Calculated properties

InGaAlAs3 (Imm2, #44) / MACE-MPA-0 (machine-learned potential) / cell volume V 305.7 Å³ / number of formula units Z 2
ZrSe4 (P-1, #2) / r2SCAN+rVV10 / cell volume V 744.6 Å³ / number of atoms in the cell 30 / volume per atom 24.82 Å³
Hf2NbFe (Cmcm, #63) / r²SCAN / cell volume V (16 atoms) 292.5 Å³ / volume per atom 18.28 Å³
wurtzite CdSe (P63mc) / GGA-PBEsol / cell volume V (Z = 2) 112.6 Å³ / volume per atom 28.15 Å³
FeB-type YNi / PBE0 / cell volume V (Z = 4) 159.3 Å³
Sc2Co3Ni5 (R-3m, #166) / r²SCAN / cell volume V (hexagonal axes, 90 atoms) 1156 Å³ / volume per atom 12.85 Å³
α-Sn (Fd-3m) / PET-OMAD-S (machine-learned potential) / cell volume V 278.3 Å³ / number of atoms in the cell 8
Pd2CdZn6 (P-62m) / vdW-DF3-opt2 / cell volume V (Z = 1) 136.1 Å³
Ru4HfTaSi4 (P4/mmm) / PET-OMat-S (machine-learned potential) / cell volume V (10 atoms) 152.7 Å³ / volume per atom 15.27 Å³
Fe3Sn6Ge (C2/m, #12) / r²SCAN / cell volume V 819.2 Å³ / number of atoms in the cell 40 / volume per atom 20.48 Å³
LaPtSb (P63/mmc) / r²SCAN / cell volume V (12 atoms) 306.5 Å³
ZrNb2B6 (P6/mmm, #191) / r²SCAN / cell volume V (Z = 1) 86.04 Å³
Nb5Te4 (I4/m) / GGA-PBEsol / cell volume V 383.3 Å³ / number of atoms in the cell 18 / volume per atom 21.29 Å³
SmAu2Si2 (I4/mmm, #139) / r²SCAN / cell volume V 191.2 Å³ / number of formula units Z 2
LiMgN (F-43m) / WC / cell volume V (Z = 4) 125.5 Å³
Ti4CuGa7Al4 (Immm, #71) / r²SCAN / cell volume V (32 atoms) 478.7 Å³
BaTiFeAs2 (P42/mmc, #131) / r²SCAN / cell volume V 223.7 Å³ / number of atoms in the cell 10 / volume per atom 22.37 Å³
TlMnAsI6 (P312) / GGA-PBEsol / cell volume V (Z = 1) 344.2 Å³
K2AgVSe4 (Fddd, #70) / PET-OMat-S+D3(BJ) (machine-learned potential) / cell volume V 1756 Å³ / number of atoms in the cell 64 / volume per atom 27.43 Å³
HfIrCu4 (F-43m, #216) / r²SCAN / cell volume V 313.4 Å³ / number of atoms in the cell 24
rock-salt LiCl (Fm-3m) / GGA-PBE / cell volume V (8 atoms) 136.1 Å³
Ag2CdSnSe3S (Cm) / r2SCAN+rVV10 / cell volume V 425.8 Å³ / number of atoms in the cell 16
Mg2BiH (Pnma, #62) / r²SCAN / cell volume V 321.4 Å³ / number of formula units Z 4
HfZr2B6 (P6/mmm, #191) / r²SCAN / cell volume V 91.35 Å³ / number of atoms in the cell 9